Simulation summary

## Ba5Ta4O15 (P-3m1)
DFT-r2SCAN results
Ta–O nearest-neighbor distance: 1.85 Å
Ba–O nearest-neighbor distance: 2.68 Å

## Th₃P₄ (trithorium tetraphosphide) (#220), hole carriers
r2SCAN + spin-orbit coupling results
remark: The undoped crystal's own electrons and holes change the coefficient by 10 μV/K or more up to 10¹⁹ per cm³ at 600 K and up to 10²⁰ at 900 K, and the second set's often at heavier doping and lower temperature too. Those values, of which some even have their sign reversed, hang on the gap, and on giving electrons and holes the same relaxation time. r2SCAN usually makes a gap too narrow. HSE06 gives these bands a gap of 0.55 eV
thermoelectric power at 600 K and a carrier density of 1e+18 cm⁻³: 28 μV/K
thermoelectric power at 600 K and a carrier density of 1e+19 cm⁻³: 453 μV/K
thermoelectric power at 600 K and a carrier density of 1e+20 cm⁻³: 320 μV/K
thermoelectric power at 600 K and a carrier density of 1e+21 cm⁻³: 147 μV/K